Simulation summary

- monoclinic sodium zinc tin sulfide Na2ZnSnS4 in #7: r²SCAN Fröhlich coupling α of the electrons 1.15, binding of the electrons' large polaron 42.3 meV, mass of the electrons' large polaron 0.458 mₑ, Fröhlich coupling α of the holes 2.25, binding of the holes' large polaron 84.3 meV
- hexagonal sodium niobium oxide NaNbO2 in #194: r²SCAN Fröhlich coupling α of the electrons 0.69, binding of the electrons' large polaron 42.5 meV, Fröhlich coupling α of the holes 0.57, binding of the holes' large polaron 34.9 meV, mass of the holes' large polaron 0.770 mₑ